Compound; Space group; Theory; Cell volume (16 atoms) [Å³]; Volume per atom [Å³]
Sr2La3Ge3; P63/mcm; r2SCAN; 504.3; 31.52